First-principles data

When Cs2SnBiAs [C2/m] is calculated with DFT-HSE06, the theoretical band gap is 1.16 eV.
We ran DFT-r2SCAN on CsAgF5 [P21] and found that its theoretical least direct gap is 1.08 eV.
We ran r2SCAN, quasi-harmonic to first order on Hf2Zr3Ir3N [P63/mcm] and found that its mean linear thermal expansion at 300 K by r2SCAN is 9.5 10⁻⁶/K, its mean linear thermal expansion from 300 to 1000 K by r2SCAN is 10.0 10⁻⁶/K, its mean Grüneisen parameter at 300 K by r2SCAN is 2.40 and its thermal pressure coefficient at 300 K by r2SCAN is 5.55 MPa/K.
We ran DFT-r2SCAN on L12 TaCo<sub>3</sub> [Pm-3m] (ε_[001] = +2%, uniaxial) and found that its density of states within about 0.2 eV of the Fermi level is 0.702 states/eV per atom, its mean Fermi velocity is 2.968 10⁵ m/s, its Drude plasma energy (mean over directions) is 4.391 eV, its Drude plasma energy (in the basal plane) is 4.356 eV, its Drude plasma energy (along c) is 4.461 eV and its resistivity times mean free path, ρλ (mean over directions) is 10.87 10⁻¹⁶ Ω m².
When Cs<sub>2</sub>NiAuO<sub>4</sub> [P-1] is calculated with r2SCAN+U, the formation energy is -1.10 eV/atom.
When a (010)-oriented surface of CaMgC<sub>2</sub>N<sub>4</sub> [C2/m] (5.2 Å thick layer) is calculated with DFT-PBE, the theoretical smallest direct gap is 2.859 eV.
When TlTaO<sub>3</sub> [Pm-3m] is calculated with DFT-HSE06, the theoretical least direct gap is 1.47 eV.
We ran DFT-r2SCAN on elpasolite-type (NH<sub>4</sub>)<sub>2</sub>NaCrF<sub>6</sub> and found that its magnetic moment is 0.17 μB/atom.
When GeH<sub>3</sub>Cl [Cmc2<sub>1</sub>] is calculated with r2SCAN+D4, the density is 2.29 g/cm³ and the energy above competing phases is 43 meV/atom.
We ran WC on a neutral missing oxygen atom (site 6 of 8) in CaCdBi<sub>4</sub>O<sub>12</sub> [Pm] (36-atom cell, μ<sub>i</sub> = μ<sub>i</sub>(pure element)) (remark: doubtful: it includes the strain energy of another functional's geometry) and found that its formation energy is 0.88 eV.
When a (10-1)-oriented surface of NbP<sub>2</sub> [C2/m] is calculated with DFT-r2SCAN, the surface energy is 1.23 J/m2.
When B<sub>2</sub>AlN<sub>3</sub> [I-4m2] is calculated with DFT (LDA), the volume is 7.1 Å³/atom.
When ZnBeTe<sub>2</sub> [Pmc2<sub>1</sub>] is calculated with r2SCAN+rVV10, the density is 5.44 g/cm³, the energy above competing phases is 18 meV/atom and the cohesive energy is 3.12 eV/atom.
When rock-salt ScN [Fm-3m] is calculated with DFT-PBE, the shear modulus (Hill average) is 155.8 GPa, the Young's modulus (Hill average) is 370.8 GPa, the elastic constant C11 is 387.5 GPa, the elastic constant C12 is 104.9 GPa, the elastic constant C44 is 166.4 GPa and the highest zone-centre vibration of the computed cell is 528.2 cm⁻¹.
When I-Cu2MoS4 [I-42m] is calculated with DFT-HSE06, the theoretical least direct gap is 2.28 eV.
When Pd<sub>3</sub>Se [I-42m] is calculated with r2SCAN+rVV10, from the Fermi surface, the mean plasma frequency is 2.02 eV.